With r2SCAN+U, we obtain for Be₃Mn₄Si₃O₁₂S (space group P4̄3n, no. 218) an E_hull of 0.0 meV per atom and a density of 3.23 g/cm^3. Experimentally, it has a density of 3.32 g/cm³ (helvite). Calculations on Ca₂CoNi₃ (space group C2/m, no. 12) (+1.2% uniaxial strain parallel to [010]) with SevenNet-0 (machine-learned potential) yield an E_strain of 0.615 meV per atom and a uniaxial tensile stress (negative in compression) of 1.046 GPa.